We ran r²SCAN+rVV10 on orthorhombic Ba$_2$BiMgSe$_5$ (Cmc2$_1$, #36) and found that its Fermi-level DOS projected onto Ba 5d orbitals (per eV per Ba atom) is 0.093, its Fermi-level DOS projected onto Bi 6s orbitals (per eV per Bi atom) is 0.35, its Fermi-level DOS projected onto Bi 6p orbitals (per eV per Bi atom) is 0.069 and its Fermi-level DOS projected onto Se 4p orbitals (per eV per Se atom) is 0.91.
We ran PET-MAD-S 1.6 (machine-learned potential) on La2Zr2O5Se2 (I4/mmm) (at 6 GPa) and found that its lowest ω$_{opt}$(Γ) (< 0 if imaginary) is 43.57 cm-1.
We ran DFT-r2SCAN on orthorhombic MoFe$_{14}$Al (Cmmm, #65) and found that its magnetisation μ$_{0M}$ is 2.10 T and its DOS spin polarization at E$_F$ is -27 %.
When tetragonal CaTiO$_3$ perovskite (+2.4% [100] uniaxial strain, lateral dimensions fixed) is calculated with DFT-HSE06, the average nearest-neighbor distance is 2.049 Å, the minimum first-shell distance around Ca is 2.459 Å and the first-shell Ca bond distance (max.) is 2.745 Å.
We ran r²SCAN with HSE06 band edges on Al on the Zn site in orthorhombic Cu$_2$ZnSiSe$_4$ (Pmn2$_1$, #31) and found that its donor level (1+/0) above E$_v$ is 1.66 eV and its donor level (1+/0) below E$_c$ is 0.02 eV.
We ran r²SCAN shifted to the HSE06 gap on monoclinic Zn$_3$V$_2$O$_8$ (C2/c, #15) and found that its refractive index in the long-wavelength limit is 2.04, its high-frequency dielectric constant is 4.17, its n(589 nm) is 2.10, its birefringence in the long-wavelength limit is 0.064, its optical birefringence at 589 nm is 0.071 and its V-number is 25.
When trigonal TlLaBr (P$\bar{3}$m1, #164) is calculated with DFT-HSE06, the theoretical band gap E$_g$ is 0.59 eV.
We ran DFT-r2SCAN on tetragonal CaRh$_2$As$_2$ (P4/nmm, #129) (remark: metallic, and in good metals electrons carry most of the heat) and found that its ratio of bulk to shear moduli (K/G) is 3.71, its longitudinal acoustic velocity is 4.87 km/s, its transverse sound velocity is 2.17 km/s, its Debye sound velocity v$_D$ is 2.45 km/s, its Debye temp. is 278 K and its minimum phonon thermal conductivity is 0.75 W/m·K.